formula; space group; method; result
Al₂AsGaIn₃P₃Sb₂; R3; PBEsol; "unit cell volume (hexagonal axes, 36 atoms) 933.0 Å³; volume per atom 25.92 Å³"
MoTiZr; I4mm; PBEsol; "unit cell volume (Z = 2) 106.4 Å³; volume per atom 17.73 Å³"
BS₃Tl; P2₁/c; r2SCAN; "unit cell volume (20 atoms) 441.4 Å³; volume per atom 22.07 Å³"
CuS; P4₂/mmc; MACE-MPA-0 (machine-learned potential); "unit cell volume 72.10 Å³; number of atoms in the cell 4"
C₁₆H₁₁BrO; P1; rVV10; "unit cell volume (29 atoms) 295.7 Å³; volume per atom 10.20 Å³"
AsTe; P2₁/m; vdW-DF-cx; "unit cell volume (8 atoms) 211.4 Å³; volume per atom 26.42 Å³"
Al₂Au₄Re₂Si; I4/mmm; r2SCAN; unit cell volume (18 atoms) 276.3 Å³
CsCrO3F; Cc; r2SCAN; "unit cell volume 468.7 Å³; number of atoms in the cell 24; volume per atom 19.53 Å³"
BNb; Pnma; PET-OMat-S (machine-learned potential); "unit cell volume (8 atoms) 92.62 Å³; volume per atom 11.58 Å³"
GaAlP2; P3m1; PET-OMAD-S (machine-learned potential); unit cell volume (4 atoms) 81.20 Å³
AsMn₂Rh₃; P-3m1; r2SCAN; unit cell volume (6 atoms) 84.12 Å³
Cu₅O₁₂P₂; P-1; r2SCAN; unit cell volume (Z = 1) 206.2 Å³
MoNb₄Ta; Cmmm; r2SCAN+SOC; "unit cell volume 210.5 Å³; number of atoms in the cell 12"
CeCl₆CsRb₂; R3; PBE0; "unit cell volume (hexagonal axes) 1215 Å³; number of atoms in the cell 30"
HgPb₄SnTe₆; P-3m1; PBE; "unit cell volume 406.6 Å³; number of atoms in the cell 12; volume per atom 33.88 Å³"
O₂₄Ti₁₅V; P1; r2SCAN; unit cell volume (Z = 1) 412.0 Å³